Simulation summary

Within r2SCAN meta-GGA, quartz (SiO₂) (P3₂21, No. 154) is found to have a volume of the conventional unit cell of 113.8 Å³, a number of formula units Z of 3 and a volume per atom of 12.65 Å³.